DFT results

When NaLiB2C2 (P-6m2, No. 187) is calculated with r²SCAN, the E_f is -0.3 eV per atom.